SrBa$_5$O$_6$ [C2/m], Li dopant on a Sr site
functional: r2SCAN with HSE06 band edges
number of unpaired electrons (q = +1): 0.00
number of unpaired electrons (q = 0): 1
number of unpaired electrons (q = -1): 0.00

HfAg$_2$S$_3$ [C2/m]
functional: r²SCAN
main component V$_{zz}$ of the EFG tensor at Hf: -2.51 ×10²¹ V/m²
asymmetry parameter η of the Hf EFG tensor: 0.91
Hf quadrupolar coupling constant C$_Q$ (absolute value): 205 MHz
highest pure quadrupole resonance frequency of hafnium: 39.9 MHz

Mg$_2$BaP$_2$ [I4/mmm]
functional: B3PW91
computed minimum direct energy gap: 2.423 eV

PdRh$_7$ [Fm-3m]
functional: r²SCAN
reflectance at a wavelength of 450 nm: 77 %
reflectance at a wavelength of 550 nm: 82 %
reflectance at a wavelength of 633 nm: 83 %
reflectance at a wavelength of 650 nm: 83 %